Simulation summary

## Be$_{2}$CuGaTe$_{4}$ [I$\bar{4}$2m]
r²SCAN+rVV10 results
root-mean-square displacement of copper along the c axis at 298 K: 0.109 Å
rms displacement of Cu perpendicular to c at 298 K: 0.112 Å
root-mean-square displacement of beryllium along the c axis at 298 K: 0.108 Å
rms displacement of Be perpendicular to c at 298 K: 0.108 Å
root-mean-square displacement of gallium along the c axis at 298 K: 0.095 Å
rms displacement of Ga perpendicular to c at 298 K: 0.098 Å

## ordered CuIn$_{0.5}$Ga$_{0.5}$S$_{2}$ [I$\bar{4}$2m]
r2SCAN meta-GGA results
root-mean-square displacement of copper along the c axis at 298 K: 0.127 Å
rms displacement of Cu perpendicular to c at 298 K: 0.124 Å
root-mean-square displacement of indium along the c axis at 298 K: 0.104 Å
rms displacement of In perpendicular to c at 298 K: 0.097 Å
root-mean-square displacement of gallium along the c axis at 298 K: 0.092 Å
rms displacement of Ga perpendicular to c at 298 K: 0.092 Å

## monoclinic NaSbS2 [C2/c]
r2SCAN meta-GGA results
√⟨u_a²⟩ of Na at 298 K: 0.156 Å
RMS atomic displacement (Na, b axis, 298 K): 0.170 Å
root-mean-square displacement of sodium along the c axis at 298 K: 0.153 Å
√⟨u_a²⟩ of Sb at 298 K: 0.123 Å
root-mean-square displacement of antimony along the c axis at 298 K: 0.121 Å

## Li2Cu3(SeO3)2(SeO4)2 [C2/c]
r2SCAN meta-GGA results
√⟨u_a²⟩ of Li at 298 K: 0.129 Å
RMS atomic displacement (Li, b axis, 298 K): 0.122 Å
root-mean-square displacement of lithium along the c axis at 298 K: 0.131 Å
√⟨u_a²⟩ of Cu at 298 K: 0.097 Å
RMS atomic displacement (Cu, b axis, 298 K): 0.093 Å
root-mean-square displacement of copper along the c axis at 298 K: 0.124 Å

## In$_{3}$Te$_{8}$TiY$_{3}$ [R$\bar{3}$m]
r²SCAN+rVV10 results
root-mean-square displacement of tellurium along the c axis at 298 K: 0.110 Å
rms displacement of Te perpendicular to c at 298 K: 0.106 Å

## SrSO3 [P21/m]
r2SCAN meta-GGA results
√⟨u_a²⟩ of Sr at 298 K: 0.086 Å
RMS atomic displacement (Sr, b axis, 298 K): 0.093 Å
root-mean-square displacement of strontium along the c axis at 298 K: 0.094 Å
√⟨u_a²⟩ of S at 298 K: 0.078 Å
RMS atomic displacement (S, b axis, 298 K): 0.089 Å
root-mean-square displacement of sulfur along the c axis at 298 K: 0.083 Å

## B6C [R-3m]
r2SCAN meta-GGA results
root-mean-square displacement of boron along the c axis at 298 K: 0.061 Å
rms displacement of B perpendicular to c at 298 K: 0.058 Å
root-mean-square displacement of carbon along the c axis at 298 K: 0.063 Å
rms displacement of C perpendicular to c at 298 K: 0.052 Å

## alpha-cristobalite germanium oxide [P4$_{1}$2$_{1}$2]
r2SCAN meta-GGA results
root-mean-square displacement of germanium along the c axis at 298 K: 0.091 Å
rms displacement of Ge perpendicular to c at 298 K: 0.094 Å
root-mean-square displacement of oxygen along the c axis at 298 K: 0.109 Å
rms displacement of O perpendicular to c at 298 K: 0.127 Å